First-principles data

## ZnCaSbBr (#164), temperature: 900, bands: hse06, carriers: electrons, doping: 19
phonons at Γ and the response to a field (r²SCAN) results
AMSET input static dielectric constant ε0: 11.1
effective polar optical phonon energy ħω_po: 26 meV

## epsilon-In2S3
phonons at Γ and the response to a field (r²SCAN) results
AMSET input static dielectric constant ε0: 18.8
effective polar optical phonon energy ħω_po: 35 meV

## PbIn3Ni4Zr2Hf2Li3 (#8), temperature: 300, bands: hse06, carriers: electrons, doping: 19
phonons at Γ and the response to a field (r²SCAN) results
AMSET input static dielectric constant ε0: 30.2
effective polar optical phonon energy ħω_po: 28 meV

## Zn2SrN2 (#164)
phonons at Γ and the response to a field (r²SCAN) results
AMSET input static dielectric constant ε0: 20.5
effective polar optical phonon energy ħω_po: 61 meV

## CdAs2 (I4122), temperature: 300, bands: hse06, carriers: holes, doping: 19
phonons at Γ and the response to a field (r²SCAN+rVV10) results
AMSET input static dielectric constant ε0: 17.7
effective polar optical phonon energy ħω_po: 13 meV